r2SCAN meta-GGA predicts that the β-Ga₂O₃ (100)–Sr₅Si₃ interface has an interface energy per unit area of -2.34 J/m².
r2SCAN meta-GGA gives the SiGe (110)–PdZn interface an interface energy per unit area of 0.68 J/m².
r2SCAN meta-GGA gives the Si (110)–Sb interface an interface energy per unit area of 0.514 J/m².
r2SCAN meta-GGA gives LuSi on Si(001), with segregated Sb an interface energy per unit area of 1.13 J/m².
r2SCAN meta-GGA predicts that the CdS (0001̄)–Tm interface has an interface energy per unit area of -4.40 J/m².
r2SCAN meta-GGA gives VB on c-BN(110) an interface energy per unit area of 4.73 J/m².
r2SCAN meta-GGA predicts that TiCr2 on InAs(001) has an interface energy per unit area of 0.22 J/m².
r2SCAN meta-GGA predicts that the Si (110)–Pd₃Pb interface has an interface energy per unit area of -0.68 J/m².
r2SCAN meta-GGA predicts that the CdS (0001̄)–ZrSi₂ interface has an interface energy per unit area of -1.18 J/m².
r2SCAN meta-GGA gives the SiGe (110)–W₂B interface an interface energy per unit area of 1.81 J/m².
r2SCAN meta-GGA predicts that ZrW2 on H-terminated diamond(001) has an interface energy per unit area of 2.84 J/m².
r2SCAN meta-GGA gives YB2 on Ge(111) an interface energy per unit area of -0.01 J/m².
r2SCAN meta-GGA predicts that the diamond (001)–Pd interface has an interface energy per unit area of 3.72 J/m².
r2SCAN meta-GGA predicts that W2B on AlGaN2(000-1) has an interface energy per unit area of 2.34 J/m².
r2SCAN meta-GGA gives TiH2 on ZnS(110) an interface energy per unit area of 0.61 J/m².
r2SCAN meta-GGA gives the InAlP₂ (110)–Ru₂Si interface an interface energy per unit area of 0.477 J/m².
r2SCAN meta-GGA predicts that the α-Ga₂O₃ (0001)–ScGa₂ interface has an interface energy per unit area of -1.84 J/m².
r2SCAN meta-GGA predicts that the AlGaAs₂ (001)–PtAl₂ interface has an interface energy per unit area of 0.88 J/m².
r2SCAN meta-GGA predicts that the BeTe (001)–Lu interface has an interface energy per unit area of -1.23 J/m².
r2SCAN meta-GGA predicts that the SiGe (001)–VZn₃ interface has an interface energy per unit area of 0.98 J/m².
r2SCAN meta-GGA predicts that the ZnTe (001)–C₄₉-TiSi₂ interface has an interface energy per unit area of 0.884 J/m².
r2SCAN meta-GGA predicts that the ZnO (0001̄)–Zr₃Ir interface has an interface energy per unit area of -5.46 J/m².
r2SCAN meta-GGA predicts that Nb on AlN(10-10) has an interface energy per unit area of 2.04 J/m².
r2SCAN meta-GGA predicts that the GaSb (110)–HfGe₂ interface has an interface energy per unit area of 0.62 J/m².
r2SCAN meta-GGA predicts that NbCr2 on diamond(110) has an interface energy per unit area of 3.36 J/m².
r2SCAN meta-GGA gives the CdZnTe₂ (001)–TiN interface an interface energy per unit area of 1.30 J/m².
r2SCAN meta-GGA gives the 3C-SiC (110)–PtSi interface an interface energy per unit area of 1.72 J/m².
r2SCAN meta-GGA predicts that the InGaAs₂ (110)–NbSi₂ interface has an interface energy per unit area of 1.50 J/m².
r2SCAN meta-GGA predicts that the c-BN (001)–TiIr₃ interface has an interface energy per unit area of 3.81 J/m².
r2SCAN meta-GGA predicts that PtPb4 on BeTe(110) has an interface energy per unit area of 0.54 J/m².
r2SCAN meta-GGA predicts that the InGaAs₂ (001)–Ti interface has an interface energy per unit area of -0.89 J/m².
r2SCAN meta-GGA gives C49-TiSi2 on Si(111), with segregated Sb an interface energy per unit area of 1.40 J/m².